Task: estimate the DFT-r2SCAN result for La3Ir4Sn4 (I-43m).
Answer: magnetic moment at the La site 0.13 Bohr magnetons and magnetic moment at the Ir site 0.06 Bohr magnetons

Q: What does DFT-r2SCAN give for the Mg-Mn-Ga compound Mg$_{14}$MnGa (Amm2, No. 38)?
A: The magnetic moment at the Mn site is 4.24 Bohr magnetons and the magnetic moment at the Ga site is -0.04 Bohr magnetons.

Task: estimate the r2SCAN+U result for La4Co3RuO12 (P-1).
Answer: magnetic moment at the Ru site 1.58 Bohr magnetons

Q: What does DFT-r2SCAN give for TaFe3 (Fm-3m)?
A: The magnetic moment at the Ta site is -0.53 Bohr magnetons.

Q: What does DFT-r2SCAN give for strontium nickel antimonide (Sr$_{5}$Ni$_{2}$Sb) (I4/mcm, No. 140)?
A: The magnetic moment at the Ni site is 0.05 Bohr magnetons.

Task: estimate the DFT-r2SCAN result for the Co-Ni-Pt compound Co$_{2}$Ni$_{6}$Pt (C2/m, No. 12).
Answer: magnetic moment at the Co site 2.01 Bohr magnetons and magnetic moment at the Pt site 0.36 Bohr magnetons

Q: What does DFT-r2SCAN give for Eu2O2S (P-3m1)?
A: The magnetic moment at the Eu site is 6.02 Bohr magnetons, the magnetic moment at the O site is -0.13 Bohr magnetons and the magnetic moment at the S site is -0.18 Bohr magnetons.

Task: estimate the DFT-r2SCAN result for Y4In (I4/m).
Answer: magnetic moment at the Y site 0.27 Bohr magnetons and magnetic moment at the In site -0.06 Bohr magnetons

Task: estimate the DFT-r2SCAN result for thorium copper silicide (ThCuSi) (P-6m2, No. 187).
Answer: magnetic moment at the Th site 0.17 Bohr magnetons

Q: What does DFT-r2SCAN give for the Ni-Zn compound Ni$_{4}$Zn (I4/m, No. 87)?
A: The magnetic moment at the Ni site is 0.60 Bohr magnetons and the magnetic moment at the Zn site is -0.03 Bohr magnetons.

Q: What does r2SCAN+U give for rubidium thallium tungsten fluoride (RbTl$_{2}$WF$_{6}$) (C2/m, No. 12)?
A: The magnetic moment at the W site is 1.50 Bohr magnetons.

Q: What does DFT-r2SCAN give for lithium cerium sulfide (Li$_{3}$CeS$_{3}$) (R-3, No. 148)?
A: The magnetic moment at the Ce site is 1.00 Bohr magnetons.

Task: estimate the r2SCAN+U result for copper platinum rhodium oxide (CuPt$_{2}$RhO$_{6}$) (Cmmm, No. 65).
Answer: magnetic moment at the Cu site 0.62 Bohr magnetons and magnetic moment at the Rh site 0.45 Bohr magnetons

Task: estimate the r2SCAN+rVV10 result for Eu(SH)Br (P6$_{3}$mc, No. 186).
Answer: magnetic moment at the Eu site 6.85 Bohr magnetons

Q: What does DFT-r2SCAN give for TaNi15Zn4 (P4/mmm)?
A: The magnetic moment at the Ta site is -0.05 Bohr magnetons.

Task: estimate the DFT-r2SCAN result for Mn2FeAl (P4mm).
Answer: magnetic moment at the Fe site 2.76 Bohr magnetons

Task: estimate the r2SCAN+U result for Fr$_{2}$MoOF$_{5}$ (I4mm, No. 107).
Answer: magnetic moment at the Mo site 0.46 Bohr magnetons and magnetic moment at the O site -0.09 Bohr magnetons

Q: What does r2SCAN+rVV10 give for sodium indium plutonium bromide (Na$_{2}$InPuBr$_{6}$) (R3, No. 146)?
A: The magnetic moment at the Pu site is 4.81 Bohr magnetons.

Q: What does DFT-r2SCAN give for the Rh-Co-Ga compound Rh$_{2}$CoGa (P4/mmm, No. 123)?
A: The magnetic moment at the Rh site is 0.49 Bohr magnetons and the magnetic moment at the Co site is 2.32 Bohr magnetons.

Task: estimate the DFT-r2SCAN result for the La-Y-Ga-Al compound LaYGaAl (Amm2, No. 38).
Answer: magnetic moment at the La site 0.06 Bohr magnetons and magnetic moment at the Y site 0.08 Bohr magnetons

Task: estimate the DFT-r2SCAN result for Ba3Mn2WO9 (P-3m1).
Answer: magnetic moment at the Mn site 3.41 Bohr magnetons

Task: estimate the r2SCAN+rVV10 result for lithium yttrium neptunium telluride (Li$_{4}$Y$_{3}$NpTe$_{8}$) (R-3m, No. 166).
Answer: magnetic moment at the Np site 3.80 Bohr magnetons

Q: What does DFT-r2SCAN give for Ba2MgIn (Cmcm)?
A: The magnetic moment at the Ba site is 0.08 Bohr magnetons.

Q: What does DFT-r2SCAN give for RhPt6Cu (C2/m)?
A: The magnetic moment at the Rh site is 0.79 Bohr magnetons and the magnetic moment at the Cu site is 0.04 Bohr magnetons.

Task: estimate the DFT-r2SCAN result for the Fe-Ni-Ir-Ga compound FeNiIr$_{4}$Ga$_{2}$ (P4/mmm, No. 123).
Answer: magnetic moment at the Fe site 3.42 Bohr magnetons, magnetic moment at the Ni site 1.08 Bohr magnetons and magnetic moment at the Ir site 0.51 Bohr magnetons

Q: What does r2SCAN+U give for silver chromium fluoride (AgCrF$_{6}$) (P-1, No. 2)?
A: The magnetic moment at the Ag site is -0.57 Bohr magnetons and the magnetic moment at the Cr site is 1.57 Bohr magnetons.

Q: What does r2SCAN+U give for lanthanum manganese oxide (La$_{3}$MnO$_{6}$) (Cmc2$_{1}$, No. 36)?
A: The magnetic moment at the Mn site is 3.17 Bohr magnetons.

Task: estimate the r2SCAN+U+rVV10 result for bismuth manganese bromide (Bi$_{2}$MnBr$_{8}$) (C2/m, No. 12).
Answer: magnetic moment at the Mn site 4.55 Bohr magnetons

Task: estimate the DFT-r2SCAN result for the Co-In-Sn compound CoIn$_{2}$Sn (Cmcm, No. 63).
Answer: magnetic moment at the Co site 0.74 Bohr magnetons

Q: What does DFT-r2SCAN give for calcium platinum rhodium oxide (CaPtRhO$_{6}$) (P-31c, No. 163)?
A: The magnetic moment at the Pt site is 0.29 Bohr magnetons, the magnetic moment at the Rh site is 0.90 Bohr magnetons and the magnetic moment at the O site is 0.23 Bohr magnetons.

Q: What does DFT-r2SCAN give for cesium silver strontium fluoride (Cs$_{4}$Ag$_{3}$SrF$_{12}$) (Im-3m, No. 229)?
A: The magnetic moment at the Ag site is 0.57 Bohr magnetons.

Task: estimate the DFT-r2SCAN result for Fe4GaGe3 (R3).
Answer: magnetic moment at the Ga site -0.09 Bohr magnetons and magnetic moment at the Ge site -0.10 Bohr magnetons